DFT results

crystal  space group  case  functional  remark  result
tin fluoride SnF4  I41/amd, no. 141  -  DFT-r2SCAN  -  hole effective mass in the ab plane 17 m_e; c-axis hole mass m_h,c 2.2 m_e
rubidium potassium cobalt oxide RbK2CoO4  I-42m, no. 121  -  r²SCAN+U  -  effective mass of electrons in the (001) plane 32 m_e; electron mass parallel to the c-axis 21 m_e
mercury cadmium telluride HgCd2Te3  Cc, no. 9  free carriers (electrons)  HSE06 + spin-orbit coupling  -  Seebeck coefficient at 600 K and a carrier concentration of 1e+18 cm⁻³ -246 μV K⁻¹; Seebeck coefficient at 600 K and a carrier concentration of 1e+19 cm⁻³ -97 μV K⁻¹
perovskite ZnGeO3  Pnma, no. 62  free carriers (electrons)  r²SCAN + spin-orbit coupling  -  maximum PF/τ at 300 K 2.1 ×10¹⁰ W/(m K² s); maximum PF/τ at 600 K 5.7 ×10¹⁰ W/(m K² s); maximum PF/τ at 900 K 10 ×10¹⁰ W/(m K² s)
La2Co2SnGeC  Cm, no. 8  -  DFT-r2SCAN  -  400–700 nm absorption cross section per volume of a sphere in water in the small-particle limit 16 μm²/μm³; 700–1350 nm absorption cross section per volume of a sphere in water in the small-particle limit 5.8 μm²/μm³
Ca-Rh-Zn compound Ca3Rh3Zn  Cmcm, no. 63  -  DFT-r2SCAN  -  spectral extent of optical hyperbolicity 0.00 eV; average imaginary part of the interband relative permittivity (800–2500 nm) 31
lead tin telluride PbSnTe2  R3m, no. 160  tellurium self-interstitial, under the most favorable growth conditions for the defect  r²SCAN+rVV10 with HSE06 band edges  further charges may be stable  defect formation energy ΔH_D,q (q = 0, E_F = E_V) 0.90 eV; defect formation energy ΔH_D,q (q = -2, E_F = E_V) 2.06 eV
Li2Si3O7  Pbcm  -  r²SCAN shifted to the HSE06 gap  -  n_∞ 1.52; high-frequency dielectric constant 2.31; real part of the complex refractive index at 589 nm 1.53; long-wavelength Δn 0.000; birefringence (λ = 589 nm) 0.000; Abbe number 84
lead zirconium titanium oxide Pb3ZrTi2O9  Cm, no. 8  -  DFT-HSE06  -  calculated bandgap energy 3.4 eV
NbAu2  P6/mmm  -  DFT-r2SCAN  -  E_f -0.2 eV per atom
Ni-Pd-Pt-Zn compound NiPdPtZn  I-4m2, no. 119  -  DFT-r2SCAN  -  absolute local spin moment on Ni including SOC 0.97 Bohr magnetons; absolute local spin moment on Pd including SOC 0.17 Bohr magnetons; absolute local spin moment on Pt including SOC 0.21 Bohr magnetons; total spin moment M_spin with spin–orbit coupling (SOC) 1.26 μB per formula unit
Sc2GeSe4  C2/m, no. 12  -  DFT (LDA)  -  lowest ω_opt(Γ) (< 0 if imaginary) 68.03 cm⁻¹